DFT results

| Formula | Symmetry | Case | Theory | Remark | Result |
|---|---|---|---|---|---|
| MgLu2SiO6 | R-3 | - | optB88-vdW | doubtful | harmonic mean of the directional hole effective masses 2.241 m_e |
| C7H7NO2S4 | P2_1/c | - | HSE06+D3 | doubtful | harmonic mean of the directional hole effective masses 4.518 m_e |
| ILaO4Y2 | P4/mmm | - | r²SCAN | doubtful | harmonic mean of the directional hole effective masses 1.477 m_e |
| CdGaSbSe | R3m | - | r²SCAN | - | harmonic mean of the directional hole effective masses 0.097 m_e; shear modulus (VRH average) 24.74 GPa; isotropic Young's modulus in the Voigt–Reuss–Hill (VRH) scheme 64.07 GPa; C11 89.67 GPa; C12 33.43 GPa |
| Tl4HClBr2 | P2/m | - | DFT-LDA | - | harmonic mean of the directional hole effective masses 0.378 m_e |
| AlH5Na2 | P4/mmm | +1.2% biaxial strain parallel to (110) | DFT-LDA | - | harmonic mean of the directional hole effective masses 0.816 m_e; median energy of optical transitions 6.587 eV; total energy per atom referenced to zero strain 0.370 meV atom⁻¹; average in-plane stress (σxx + σyy)/2 (tensile > 0) 0.677 GPa |
| LaNa3Se3 | R-3 | - | LDA (VWN) | - | harmonic mean of the directional hole effective masses 0.816 m_e |
| K4AuICl2 | P2/m | - | rev-vdW-DF2 | doubtful | harmonic mean of the directional hole effective masses 1.449 m_e |